Computed values

Bi₃AsTe₃ (P2₁/m) was studied in r2SCAN+D4, where its unit-cell volume equals 458.4 Å³ and its number of formula units Z equals 2.